Calculated properties

Fe3NiP2 (Pmc21); r2SCAN + SOC; local orbital moment on Ni for spin quantisation along the c axis: 0.012 μB; orbital moment μL of Ni for b-axis magnetisation: 0.013 μB